tetragonal C8H24Cl4N2Pd in P42/mnm, no. 136 by r²SCAN+rVV10 -> 2p-projected electron count per N site in the occupied bands 2.3, normalized first moment of the occupied N 2p projected density of states about the VBM -6.61 eV, 1s-projected electron count per H site in the occupied bands 0.6, normalized first moment of the occupied H 1s projected density of states about the VBM -5.73 eV, 4d-projected electron count per Pd site in the occupied bands 8.8, normalized first moment of the occupied Pd 4d projected density of states about the VBM -1.45 eV
rhombohedral UOICl in R3m, no. 160 by r²SCAN+rVV10 -> 5p-projected electron count per I site in the occupied bands 5.1, normalized first moment of the occupied I 5p projected density of states about the VBM -2.31 eV, 3p-projected electron count per Cl site in the occupied bands 5.3, normalized first moment of the occupied Cl 3p projected density of states about the VBM -3.96 eV
tetragonal Sc2Ni2Rh4C in I4/mmm, no. 139 by r2SCAN -> 3d-projected electron count per Sc site in the occupied bands 1.8, band center ε_3d − EF of occupied Sc states -2.59 eV, 3d-projected electron count per Ni site in the occupied bands 8.7, band center ε_3d − EF of occupied Ni states -1.95 eV, 4d-projected electron count per Rh site in the occupied bands 8.2, band center ε_4d − EF of occupied Rh states -2.75 eV
tetragonal CaLa2Sc2In5 in P4/mbm, no. 127 by r2SCAN -> 5s-projected electron count per In site in the occupied bands 1.2, band center ε_5s − EF of occupied In states -5.49 eV, 5p-projected electron count per In site in the occupied bands 2.3, band center ε_5p − EF of occupied In states -2.01 eV
monoclinic Am2OI3 in C2/m, no. 12 by r²SCAN+rVV10 -> 6d-projected electron count per Am site in the occupied bands 1.3, band center ε_6d − EF of occupied Am states -3.64 eV, 5f-projected electron count per Am site in the occupied bands 6.6, band center ε_5f − EF of occupied Am states -0.66 eV, 2p-projected electron count per O site in the occupied bands 4.7, band center ε_2p − EF of occupied O states -4.35 eV
tetragonal KCd2GaO4 in I-42m, no. 121 by r2SCAN -> 3p-projected electron count per K site in the occupied bands 6.0, normalized first moment of the occupied K 3p projected density of states about the VBM -11.57 eV, 4d-projected electron count per Cd site in the occupied bands 9.9, normalized first moment of the occupied Cd 4d projected density of states about the VBM -6.58 eV, 4s-projected electron count per Ga site in the occupied bands 0.5, normalized first moment of the occupied Ga 4s projected density of states about the VBM -4.73 eV
ScCo4Zn8 in I4/mmm by r2SCAN -> 3d-projected electron count per Sc site in the occupied bands 2.1, band center ε_3d − EF of occupied Sc states -2.06 eV, 3d-projected electron count per Co site in the occupied bands 8.0, band center ε_3d − EF of occupied Co states -2.29 eV, 3d-projected electron count per Zn site in the occupied bands 10, band center ε_3d − EF of occupied Zn states -7.51 eV
triclinic Mg3Fe2O5 in P-1, no. 2 by r²SCAN+U -> 3d-projected electron count per Fe site in the occupied bands 6.2, normalized first moment of the occupied Fe 3d projected density of states about the VBM -3.64 eV, 2p-projected electron count per O site in the occupied bands 5.4, normalized first moment of the occupied O 2p projected density of states about the VBM -4.22 eV
hexagonal Sc2MoFe3 in P63/mmc, no. 194 by r2SCAN -> 3d-projected electron count per Sc site in the occupied bands 1.9, band center ε_3d − EF of occupied Sc states -1.74 eV, 4d-projected electron count per Mo site in the occupied bands 5.6, band center ε_4d − EF of occupied Mo states -2.17 eV, 3d-projected electron count per Fe site in the occupied bands 6.8, band center ε_3d − EF of occupied Fe states -2.39 eV
Ca2Pd4Ge3Sb in P-4m2 by r2SCAN -> 5s-projected electron count per Sb site in the occupied bands 1.6, band center ε_5s − EF of occupied Sb states -9.83 eV, 5p-projected electron count per Sb site in the occupied bands 3.5, band center ε_5p − EF of occupied Sb states -3.70 eV
orthorhombic Y2CuP in Amm2, no. 38 by r2SCAN -> 4d-projected electron count per Y site in the occupied bands 2.1, band center ε_4d − EF of occupied Y states -2.23 eV, 3d-projected electron count per Cu site in the occupied bands 9.7, band center ε_3d − EF of occupied Cu states -3.46 eV, 3p-projected electron count per P site in the occupied bands 4.0, band center ε_3p − EF of occupied P states -3.66 eV
tetragonal Mg3In12Bi in P4/mmm, no. 123 by r2SCAN -> 5s-projected electron count per In site in the occupied bands 1.3, band center ε_5s − EF of occupied In states -4.81 eV, 5p-projected electron count per In site in the occupied bands 2.0, band center ε_5p − EF of occupied In states -3.45 eV, 6s-projected electron count per Bi site in the occupied bands 1.8, band center ε_6s − EF of occupied Bi states -10.66 eV
orthorhombic La3PtBi in Pnma, no. 62 by r²SCAN+rVV10 -> 6s-projected electron count per Bi site in the occupied bands 1.6, band center ε_6s − EF of occupied Bi states -10.85 eV, 6p-projected electron count per Bi site in the occupied bands 3.6, band center ε_6p − EF of occupied Bi states -2.38 eV
monoclinic Na2CaNpSe4 in P2/m, no. 10 by r²SCAN+rVV10 -> 6d-projected electron count per Np site in the occupied bands 2.3, 5f-projected electron count per Np site in the occupied bands 3.9, normalized first moment of the occupied Np 5f projected density of states about the VBM -0.78 eV, 4p-projected electron count per Se site in the occupied bands 4.9, normalized first moment of the occupied Se 4p projected density of states about the VBM -1.63 eV
orthorhombic LaSnBi in Cmcm, no. 63 by r²SCAN+rVV10 -> 5p-projected electron count per Sn site in the occupied bands 2.7, band center ε_5p − EF of occupied Sn states -2.04 eV, 6s-projected electron count per Bi site in the occupied bands 1.7, band center ε_6s − EF of occupied Bi states -10.73 eV, 6p-projected electron count per Bi site in the occupied bands 3.2, band center ε_6p − EF of occupied Bi states -2.40 eV
NaPt2Ga2 in P4/mbm by r2SCAN -> 5d-projected electron count per Pt site in the occupied bands 9.0, band center ε_5d − EF of occupied Pt states -3.83 eV, 4s-projected electron count per Ga site in the occupied bands 1.1, band center ε_4s − EF of occupied Ga states -7.64 eV, 4p-projected electron count per Ga site in the occupied bands 2.3, band center ε_4p − EF of occupied Ga states -4.43 eV
monoclinic Pd6Cu2Ge in C2/m, no. 12 by r2SCAN -> 4d-projected electron count per Pd site in the occupied bands 9.4, band center ε_4d − EF of occupied Pd states -2.85 eV, 3d-projected electron count per Cu site in the occupied bands 9.8, band center ε_3d − EF of occupied Cu states -2.25 eV, 4s-projected electron count per Ge site in the occupied bands 1.4, band center ε_4s − EF of occupied Ge states -9.48 eV
strontium ye'elimite (Sr4Al6O12(SO4)) in I-43m, no. 217 by r2SCAN -> 3p-projected electron count per Al site in the occupied bands 0.7, normalized first moment of the occupied Al 3p projected density of states about the VBM -2.87 eV, 3p-projected electron count per S site in the occupied bands 1.2, normalized first moment of the occupied S 3p projected density of states about the VBM -6.11 eV, 2p-projected electron count per O site in the occupied bands 5.2, normalized first moment of the occupied O 2p projected density of states about the VBM -2.06 eV
hexagonal Zr3CoAl3Ge2 in P-62m, no. 189 by r2SCAN -> 4s-projected electron count per Ge site in the occupied bands 1.2, band center ε_4s − EF of occupied Ge states -9.74 eV, 4p-projected electron count per Ge site in the occupied bands 3.0, band center ε_4p − EF of occupied Ge states -3.67 eV
orthorhombic OsCl2F2 in Cmmm, no. 65 by r²SCAN+rVV10 -> 5d-projected electron count per Os site in the occupied bands 5.8, normalized first moment of the occupied Os 5d projected density of states about the VBM -3.12 eV, 3p-projected electron count per Cl site in the occupied bands 5.2, normalized first moment of the occupied Cl 3p projected density of states about the VBM -3.76 eV, 2p-projected electron count per F site in the occupied bands 5.5, normalized first moment of the occupied F 2p projected density of states about the VBM -4.34 eV
HfZrSe4 in C2/m by r²SCAN+rVV10 -> 5d-projected electron count per Hf site in the occupied bands 2.7, 4d-projected electron count per Zr site in the occupied bands 2.6, 4p-projected electron count per Se site in the occupied bands 4.5, normalized first moment of the occupied Se 4p projected density of states about the VBM -2.52 eV
cubic Ba2NdSbO6 in Fm-3m, no. 225 by r2SCAN -> 5p-projected electron count per Sb site in the occupied bands 1.1, normalized first moment of the occupied Sb 5p projected density of states about the VBM -3.84 eV, 2p-projected electron count per O site in the occupied bands 5.1, normalized first moment of the occupied O 2p projected density of states about the VBM -1.57 eV
C15H20N2O in Cc by r²SCAN+rVV10 -> 2p-projected electron count per C site in the occupied bands 2.9, normalized first moment of the occupied C 2p projected density of states about the VBM -4.70 eV, 1s-projected electron count per H site in the occupied bands 0.7, normalized first moment of the occupied H 1s projected density of states about the VBM -5.28 eV, 2p-projected electron count per O site in the occupied bands 4.7, normalized first moment of the occupied O 2p projected density of states about the VBM -4.98 eV
triclinic Ga2CrS4 in P-1, no. 2 by r²SCAN+rVV10 -> 4s-projected electron count per Ga site in the occupied bands 1.0, normalized first moment of the occupied Ga 4s projected density of states about the VBM -9.49 eV, 4p-projected electron count per Ga site in the occupied bands 1.6, 3d-projected electron count per Cr site in the occupied bands 4.8, normalized first moment of the occupied Cr 3d projected density of states about the VBM -2.46 eV, 3p-projected electron count per S site in the occupied bands 4.6